DFT results

luzonite-type InGa3P4 (space group P-43m), (100) surface by r2SCAN+rVV10 → surface energy 1.23 J/m2
calcium aluminum phosphide Ca3AlP3 (space group Cmce, #64), evaluated at temperature T = 600 K by DFT (r2SCAN) → lattice thermal conductivity (a) 1.6 W/(m K), lattice thermal conductivity (b) 1.5 W/(m K), lattice thermal conductivity (c) 1.8 W/(m K)
ThTaN3 (space group Pnma) by hybrid DFT (HSE06) → calculated least direct gap 1.53 eV
strontium bismuth plutonium oxide SrBi2PuO8 (space group Cmmm, #65) by DFT (r2SCAN) → calculated band gap with spin-orbit coupling 0.00 eV
intermetallic Fe2Ni5Pt4 (space group C2/m, #12) by DFT (r2SCAN) → field gradient Vzz (Fe) 0.57 ×10²¹ V/m², field gradient's asymmetry (Fe) 0.70
niobium rhodium germanide NbRhGe (space group Pnma, #62) by r2SCAN with spin–orbit coupling (remark: The undoped crystal's own electrons and holes change the coefficient by 10 μV/K or more up to 10²¹ per cm³ at 300 K, up to 10²¹ at 600 K and up to 10²¹ at 900 K, and the second set's often at heavier doping and lower temperature too. Those values hang on the overlap, and on giving electrons and holes the same relaxation time. HSE06 gives these bands no gap) → undoped conductivity over relaxation time (c, 300 K) 37 ×10¹⁸ per Ω m s, undoped conductivity over relaxation time (c, 600 K) 39 ×10¹⁸ per Ω m s, undoped conductivity over relaxation time (c, 900 K) 43 ×10¹⁸ per Ω m s
Sr2In7Ga (space group P-4m2) by DFT (r2SCAN) → wavelength (dip in reflectance) 570 nm, reflectance (dip in reflectance) 58 %
La6Ir2Se3S (space group C2/m) by r2SCAN+rVV10 → reflectance (450 nm) 37 %, reflectance (550 nm) 27 %, reflectance (633 nm) 20 %, reflectance (650 nm) 19 %
strontium thorium hydride Sr2ThH8 (space group Immm, #71) by DFT (r2SCAN) → volume 12.0 Å³/atom
magnesium zinc manganese oxide MgZn2Mn3O8 (space group P1, #1) by r2SCAN+U → bulk over shear modulus 2.26, longitudinal sound speed 6.80 km/s, transverse sound speed 3.59 km/s, mean sound speed 4.01 km/s, Debye temperature 547 K, minimum lattice thermal conductivity 1.6 W/(m K)
AsCeFO4 (space group Pnma, #62) by r2SCAN with spin–orbit coupling → undoped Seebeck coefficient (a, 900 K) 906 μV/K, undoped Seebeck coefficient (b, 900 K) 1015 μV/K, undoped Seebeck coefficient (c, 900 K) 988 μV/K
strontium copper germanide SrCuGe (space group I41md, #109) by DFT (r2SCAN) → states at the Fermi level per eV per atom of its element (Sr 4d) 0.29, states at the Fermi level per eV per atom of its element (Cu 3d) 0.14, states at the Fermi level per eV per atom of its element (Ge 4s) 0.012, states at the Fermi level per eV per atom of its element (Ge 4p) 0.74
Rb3TlMn2Br8 (space group P-3m1) by r2SCAN+U+rVV10 → electron density of states mass 7.0 m_e, effective density of conduction states at 300 K 4.6e+20 per cm³, distance to the next conduction band of its spin 0.12 eV, hole mass 4.5 m_e, hole density of states mass 5.7 m_e, effective density of valence states at 300 K 3.4e+20 per cm³
Rb3RuF6 (space group P-1) by DFT (r2SCAN) → mean electron effective mass 23.00 m_e
C54 Al2Ru, biaxially strained by -3% in the (001) plane by PET-MAD-S 1.6 (machine-learned potential) → lowest optical phonon at the zone centre (negative if imaginary) 138.6 cm⁻¹
YIrZn2 (space group Pnma) by DFT (r2SCAN) → mean Bader basin volume (Y) 16.0 Å³, mean Bader basin volume (Ir) 25.2 Å³, mean Bader basin volume (Zn) 16.0 Å³